Calculated properties

With r2SCAN, we obtain for δ-tungstic oxide (WO3) a vibrational entropy S<sub>vib</sub> at T = 50 K of 5.2 J/(mol K), a vibrational entropy S<sub>vib</sub> at T = 100 K of 18.8 J/(mol K), a vibrational entropy S<sub>vib</sub> at T = 200 K of 49.6 J/(mol K), a vibrational entropy S<sub>vib</sub> at T = 298 K of 75.6 J/(mol K), a vibrational entropy S<sub>vib</sub> at T = 600 K of 133.2 J/(mol K) and a vibrational entropy S<sub>vib</sub> at T = 1000 K of 180.8 J/(mol K). Experiment gives it a standard entropy of 76 J/(mol K) (triclinic).
With r2SCAN, we obtain for PtRb<sub>2</sub>H<sub>6</sub> (Fm-3m) a vibrational entropy S<sub>vib</sub> at T = 50 K of 39.6 J/(mol K), a vibrational entropy S<sub>vib</sub> at T = 100 K of 83.7 J/(mol K), a vibrational entropy S<sub>vib</sub> at T = 200 K of 141.3 J/(mol K), a vibrational entropy S<sub>vib</sub> at T = 298 K of 182.7 J/(mol K), a vibrational entropy S<sub>vib</sub> at T = 600 K of 279.9 J/(mol K) and a vibrational entropy S<sub>vib</sub> at T = 1000 K of 370.8 J/(mol K).
Calculations on LaAlO3 (Imma) with r2SCAN yield a vibrational entropy S<sub>vib</sub> at T = 50 K of 5.0 J/(mol K), a vibrational entropy S<sub>vib</sub> at T = 100 K of 20.5 J/(mol K), a vibrational entropy S<sub>vib</sub> at T = 200 K of 57.0 J/(mol K), a vibrational entropy S<sub>vib</sub> at T = 298 K of 90.0 J/(mol K), a vibrational entropy S<sub>vib</sub> at T = 600 K of 164.0 J/(mol K) and a vibrational entropy S<sub>vib</sub> at T = 1000 K of 224.5 J/(mol K).
With r2SCAN+U, we obtain for Mg14CoVO16 (Pmmm) a vibrational entropy S<sub>vib</sub> at T = 50 K of 6 J/(mol K), a vibrational entropy S<sub>vib</sub> at T = 100 K of 48 J/(mol K), a vibrational entropy S<sub>vib</sub> at T = 200 K of 243 J/(mol K), a vibrational entropy S<sub>vib</sub> at T = 298 K of 451 J/(mol K), a vibrational entropy S<sub>vib</sub> at T = 600 K of 925 J/(mol K) and a vibrational entropy S<sub>vib</sub> at T = 1000 K of 1315 J/(mol K).